compound, symmetry, method, result
Ba2InO, Cmcm, r²SCAN+rVV10, volume of the conventional unit cell (Z = 4) 459.8 Å³
Cs2Pb2O3, R-3m, MACE-MPA-0 (machine-learned potential), volume of the conventional unit cell (hexagonal axes) 622.2 Å³; number of atoms in the cell 21